At the r2SCAN+U level, In2FeO4 [I4_1/amd] shows a total spin moment per formula unit of 0.00 μB.
At the GGA-PBE level, K3CoO2 [P42/mnm] shows a total spin moment per formula unit of 2.00 μB.
According to r²SCAN, LiMn3S4F2 [P-3m1] has a total spin moment per formula unit of 12.00 μB.
According to r2SCAN+rVV10, anosovite-type tantalum(V) nitride has a total spin moment per formula unit of 0.00 μB.